Calculated properties

## amorphous indium-gallium-zinc-oxygen (14.3 at.% In, 14.3 at.% Ga, 14.3 at.% Zn and 57.1 at.% O), substitutional manganese on the gallium site (Mn(Ga))
HSE06 results
remark: this method failed its lab check; a learned potential made the glass
CTL standard deviation across sites, (+1/0), relative to E_VBM: 0.19 eV

## amorphous Si3N4, Zn on Si's site
HSE06 results
remark: this method failed its lab check in oxides; a learned potential made the glass; the carrier often lies away from the defect
CTL standard deviation across sites, (0/-1), relative to E_VBM: 0.23 eV
CTL standard deviation across sites, (0/-2), relative to E_VBM: 0.22 eV

## Si40N40O20 glass, S substitutional on O (SO)
HSE06 results
remark: this method failed its lab check in oxides; a learned potential made the glass; the carrier often lies away from the defect
CTL standard deviation across sites, (+1/0), relative to E_VBM: 0.42 eV
CTL standard deviation across sites, (0/-1), relative to E_VBM: 0.52 eV

## O66.67Si33.33 glass, Ce substitutional on Si (CeSi)
HSE06 results
remark: this method failed its lab check; a learned potential made the glass; HSE06 spreads holes too much in silica
CTL standard deviation across sites, (+1/0), relative to E_VBM: 0.44 eV
CTL standard deviation across sites, (0/-1), relative to E_VBM: 0.17 eV